Calculated properties

Y₃Rh₃Ga₈ [Immm]; DFT (r2SCAN) (remark: metallic, and in good metals electrons carry most of the heat); electronic thermal conductivity by Wiedemann Franz at 300 K: 12 W/(m K); bulk over shear modulus: 1.87; longitudinal sound speed: 4.88 km/s; transverse sound speed: 2.73 km/s; mean sound speed: 3.04 km/s; Debye temperature: 346 K; minimum lattice thermal conductivity: 0.84 W/(m K)
Nb₃Te₄ [P6₃/m], calculated at 300 K; r²SCAN+rVV10 (remark: metallic, and in good metals electrons carry most of the heat; the lattice part leaves out scattering by electrons, so may be too high); electronic thermal conductivity by Wiedemann Franz at 300 K (r2SCAN): 1.6 W/(m K); lattice thermal conductivity: 3.1 W/(m K); isotopically pure lattice thermal conductivity: 3.1 W/(m K); lattice thermal conductivity in 100 nm grains: 2.0 W/(m K); lattice thermal diffusivity: 2.0 mm²/s; isochoric heat capacity: 1.52 MJ/(m³ K); heat capacity weighted anharmonic linewidth percent of frequency: 1.3
TiV₂Si₆ [C222]; DFT (r2SCAN) (remark: metallic, and in good metals electrons carry most of the heat); electronic thermal conductivity by Wiedemann Franz at 300 K: 38 W/(m K); bulk over shear modulus: 1.15; longitudinal sound speed: 9.12 km/s; transverse sound speed: 5.78 km/s; mean sound speed: 6.36 km/s; Debye temperature: 806 K; minimum lattice thermal conductivity: 2.1 W/(m K)
MoAlSi [P3212]; DFT (r2SCAN) (remark: metallic, and in good metals electrons carry most of the heat); electronic thermal conductivity by Wiedemann Franz at 300 K: 16 W/(m K); bulk over shear modulus: 1.44; longitudinal sound speed: 7.88 km/s; transverse sound speed: 4.73 km/s; mean sound speed: 5.23 km/s; Debye temperature: 644 K; minimum lattice thermal conductivity: 1.6 W/(m K)
ordered Hf₀.₅Ti₀.₅C [R3̄m]; DFT (r2SCAN) (remark: metallic, and in good metals electrons carry most of the heat); electronic thermal conductivity by Wiedemann Franz at 300 K: 53 W/(m K); bulk over shear modulus: 1.32; longitudinal sound speed: 7.40 km/s; transverse sound speed: 4.54 km/s; mean sound speed: 5.01 km/s; Debye temperature: 664 K; minimum lattice thermal conductivity: 1.8 W/(m K)
CuAuSn [I4/mmm]; DFT (r2SCAN) (remark: metallic, and in good metals electrons carry most of the heat); electronic thermal conductivity by Wiedemann Franz at 300 K: 68 W/(m K); bulk over shear modulus: 3.05; longitudinal sound speed: 3.59 km/s; transverse sound speed: 1.71 km/s; mean sound speed: 1.93 km/s; Debye temperature: 219 K; minimum lattice thermal conductivity: 0.57 W/(m K)
ScAg₄ [I4/m]; DFT (r2SCAN) (remark: metallic, and in good metals electrons carry most of the heat); electronic thermal conductivity by Wiedemann Franz at 300 K: 75 W/(m K); bulk over shear modulus: 2.61; longitudinal sound speed: 4.18 km/s; transverse sound speed: 2.10 km/s; mean sound speed: 2.36 km/s; Debye temperature: 269 K; minimum lattice thermal conductivity: 0.69 W/(m K)
LaRu₂Ge₂ [I4/mmm]; DFT (r2SCAN) (remark: metallic, and in good metals electrons carry most of the heat); electronic thermal conductivity by Wiedemann Franz at 300 K: 38 W/(m K); bulk over shear modulus: 1.88; longitudinal sound speed: 4.97 km/s; transverse sound speed: 2.77 km/s; mean sound speed: 3.08 km/s; Debye temperature: 345 K; minimum lattice thermal conductivity: 0.83 W/(m K)
Ca₆Mg₂O [Fm3̄m]; DFT (r2SCAN) (remark: metallic, and in good metals electrons carry most of the heat); electronic thermal conductivity by Wiedemann Franz at 300 K: 21 W/(m K); bulk over shear modulus: 2.21; longitudinal sound speed: 5.02 km/s; transverse sound speed: 2.67 km/s; mean sound speed: 2.98 km/s; Debye temperature: 286 K; minimum lattice thermal conductivity: 0.60 W/(m K)